Simulation summary

SevenNet-0 (machine-learned potential) predicts that Cr6WSi in Pm-3 has a unit cell volume (Z = 1) of 99.72 Å³. DFT (r2SCAN) gives ScNiGe2 in R-3m a unit cell volume (hexagonal axes) of 193.0 Å³ and a number of atoms in the cell of 12. DFT (r2SCAN) predicts that quartz (silica) in P3_221 has a unit cell volume (9 atoms) of 113.8 Å³. DFT (LDA) predicts that wurtzite indium arsenide has a unit cell volume (4 atoms) of 109.9 Å³. DFT (r2SCAN) predicts that ZrIr in Pnma has a unit cell volume of 146.9 Å³, a number of formula units Z of 4 and a volume per atom of 18.36 Å³. DFT (PBEsol) predicts that pyrite-type tin dioxide has a unit cell volume of 134.0 Å³ and a number of formula units Z of 4. DFT (r2SCAN) gives LaTaCuSi in Pmma a unit cell volume of 1643 Å³, a number of atoms in the cell of 80 and a volume per atom of 20.54 Å³. EAM (force field) gives AuAg in Imma a unit cell volume (40 atoms) of 669.8 Å³. r2SCAN+rVV10 predicts that BaLaSiN3 in Cmce has a unit cell volume of 754.1 Å³, a number of formula units Z of 8 and a volume per atom of 15.71 Å³. DFT (r2SCAN) predicts that stannite-type copper zinc germanium selenide has a unit cell volume of 348.2 Å³ and a number of formula units Z of 2. hybrid DFT (HSE06) gives ordered InAs0.875P0.125 in F-43m a unit cell volume of 1800 Å³, a number of atoms in the cell of 64 and a volume per atom of 28.13 Å³. PBEsol+D3(BJ) predicts that CsBa2PBr2 in P-6m2 has a unit cell volume of 221.0 Å³ and a number of formula units Z of 1. RPBE predicts that MnP-type nickel monosilicide has a unit cell volume of 99.72 Å³ and a number of atoms in the cell of 8. DFT (r2SCAN) predicts that ZrTa2C3 in Immm has a unit cell volume (Z = 2) of 140.0 Å³ and a volume per atom of 11.67 Å³. DFT (PBEsol) gives ordered Mg0.5Zn0.5Na2SiSe4 in Amm2 a unit cell volume of 849.3 Å³ and a number of atoms in the cell of 32. r2SCAN+rVV10 predicts that Zn5In18AlO5N19 in Pm has a unit cell volume (Z = 1) of 693.1 Å³.